{"compound": "TaCoGa", "space_group": "P-62m", "method": "DFT (r2SCAN)", "net spin moment with SOC [μB per formula unit]": 0.98}
{"compound": "Rh-Pt-Ga compound Rh2PtGa3", "space_group": "P-3m1", "method": "DFT (r2SCAN)", "net spin moment with SOC [μB per formula unit]": 0.53}
{"compound": "nickel gold zinc nitride (Ni6AuZnN2)", "space_group": "Fm-3m", "method": "DFT (r2SCAN)", "net spin moment with SOC [μB per formula unit]": 0.29}
{"compound": "Sc-Ir-In compound Sc11Ir4In9", "space_group": "Cmmm", "method": "DFT (r2SCAN)", "net spin moment with SOC [μB per formula unit]": 0.63}